First-principles data

Calculations on calcite-type AlBO3 with r2SCAN0 yield a net magnetic moment of 0.00 μB per atom. Calculations on Ca2IrI (R-3m) with r2SCAN+rVV10 yield a net magnetic moment of 0.00 μB per atom. Calculations on Mg2LaCa (#225) with r2SCAN meta-GGA yield a net magnetic moment of 0.00 μB per atom. With optB86b-vdW, we obtain for MgK2Cl4 (#139) a net magnetic moment of 0.00 μB per atom. Calculations on Al2CdBa3Si3 (#189) with r2SCAN meta-GGA yield a net magnetic moment of 0.06 μB per atom. With r2SCAN meta-GGA, we obtain for Cu3KTe2 (#12) a net magnetic moment of 0.00 μB per atom. Calculations on CaN6 (#227) with r2SCAN meta-GGA yield a net magnetic moment of 0.00 μB per atom. With r2SCAN meta-GGA, we obtain for CuTmO3 (#161) (remark: 4f moments left out) a net magnetic moment of 0.00 μB per atom. Calculations on MnICl (#25) with r2SCAN+U yield a net magnetic moment of 0.00 μB per atom. Calculations on Cu3Y4CaLi2 (#123) with r2SCAN meta-GGA yield a net magnetic moment of 0.00 μB per atom. With DFT (PBE), we obtain for SnPtNd (#189) (remark: 4f moments left out) a net magnetic moment of 0.00 μB per atom. Calculations on HfOSe (#198) with DFT (PBE) yield a net magnetic moment of 0.00 μB per atom. With r2SCAN meta-GGA, we obtain for Mg5Ca2Si4 (#71) a net magnetic moment of 0.00 μB per atom. With r2SCAN+rVV10, we obtain for HfBa2Te4 (#65) a net magnetic moment of 0.00 μB per atom. Calculations on CsCl-type MgTb with r2SCAN meta-GGA (remark: 4f moments left out) yield a net magnetic moment of 0.00 μB per atom. With optB86b-vdW, we obtain for Bi4PbTe4S3 (#164) a net magnetic moment of 0.00 μB per atom. With r2SCAN+rVV10, we obtain for PtNdSb (#186) (remark: 4f moments left out) a net magnetic moment of 0.00 μB per atom. Calculations on Sr2HfZrO6 (P21/c) with HSE06 hybrid DFT yield a net magnetic moment of 0.00 μB per atom. With r2SCAN meta-GGA, we obtain for Al6VTa (#123) a net magnetic moment of 0.00 μB per atom. Calculations on antifluorite K2PtCl6 (Fm-3m) with r2SCAN+rVV10 yield a net magnetic moment of 0.00 μB per atom. Calculations on Ca2BaSb2 (#139) with HSEsol yield a net magnetic moment of 0.00 μB per atom. With r2SCAN meta-GGA, we obtain for BeOs2Si (#123) a net magnetic moment of 0.00 μB per atom. With rev-vdW-DF2, we obtain for DyI3 (#12) (remark: 4f moments left out) a net magnetic moment of 0.00 μB per atom. Calculations on AlPd8Ni (#65) with DFT (PBE) yield a net magnetic moment of 0.15 μB per atom.